{"compound": "Ba2CdAmO6", "space_group": "Fm-3m", "method": "r²SCAN", "electron DOS effective mass [mₑ]": 18, "conduction band effective density of states Nc at room temperature [cm⁻³]": 1.9e+21, "CB1–CB2 separation within the CBM spin channel [eV]": 0.72, "effective hole mass [mₑ]": 5.9, "density-of-states mass md* for holes [mₑ]": 7.0, "effective density of states at the valence band edge at room temperature [cm⁻³]": 4.7e+20}
{"compound": "Ag2Bi3NaS6", "space_group": "C2/m", "method": "r²SCAN", "electron DOS effective mass [mₑ]": 0.39, "conduction band effective density of states Nc at room temperature [cm⁻³]": 6.2e+18, "E_CB2 − E_CB1 [eV]": 0.40, "effective hole mass [mₑ]": 0.54, "density-of-states mass md* for holes [mₑ]": 1.7, "effective density of states at the valence band edge at room temperature [cm⁻³]": 5.5e+19}
{"compound": "GeO2", "space_group": "C2/c", "method": "r²SCAN", "electron DOS effective mass [mₑ]": 0.50, "conduction band effective density of states Nc at room temperature [cm⁻³]": 8.9e+18, "E_CB2 − E_CB1 [eV]": 3.09, "effective hole mass [mₑ]": 7.2, "density-of-states mass md* for holes [mₑ]": 13, "effective density of states at the valence band edge at room temperature [cm⁻³]": 1.2e+21}
{"compound": "Na2LiAcBr6", "space_group": "R3", "method": "r2SCAN+rVV10", "electron DOS effective mass [mₑ]": 0.46, "conduction band effective density of states Nc at room temperature [cm⁻³]": 7.8e+18, "E_CB2 − E_CB1 [eV]": 0.45, "effective hole mass [mₑ]": 6.4, "density-of-states mass md* for holes [mₑ]": 9.3, "effective density of states at the valence band edge at room temperature [cm⁻³]": 7.1e+20}
{"compound": "Ag3Cl6Na2Tl", "space_group": "C2/m", "method": "r2SCAN+rVV10", "electron DOS effective mass [mₑ]": 2.0, "conduction band effective density of states Nc at room temperature [cm⁻³]": 7e+19, "E_CB2 − E_CB1 [eV]": 0.49, "effective hole mass [mₑ]": 0.67, "density-of-states mass md* for holes [mₑ]": 1.6, "effective density of states at the valence band edge at room temperature [cm⁻³]": 5.3e+19}
{"compound": "EuH4MgNi", "space_group": "P213", "method": "r²SCAN", "electron DOS effective mass [mₑ]": 2.6, "conduction band effective density of states Nc at room temperature [cm⁻³]": 1.1e+20, "CB1–CB2 separation within the CBM spin channel [eV]": 0.00, "energy separation to the opposite-spin conduction band minimum [eV]": 0.36, "effective hole mass [mₑ]": 30, "density-of-states mass md* for holes [mₑ]": 18}
{"compound": "CuF12Rb6", "space_group": "R-3", "method": "r²SCAN", "electron DOS effective mass [mₑ]": 6.7, "conduction band effective density of states Nc at room temperature [cm⁻³]": 4.4e+20, "CB1–CB2 separation within the CBM spin channel [eV]": 0.00, "density-of-states mass md* for holes [mₑ]": 22, "effective density of states at the valence band edge at room temperature [cm⁻³]": 2.6e+21, "valence-band separation Ev1 − Ev2 within the VBM spin channel [eV]": 0.00}
{"compound": "Fe3LiO4", "space_group": "P-1", "method": "r2SCAN+U", "electron DOS effective mass [mₑ]": 6.7, "conduction band effective density of states Nc at room temperature [cm⁻³]": 4.4e+20, "CB1–CB2 separation within the CBM spin channel [eV]": 0.10, "effective hole mass [mₑ]": 4.3, "density-of-states mass md* for holes [mₑ]": 11, "effective density of states at the valence band edge at room temperature [cm⁻³]": 9.7e+20}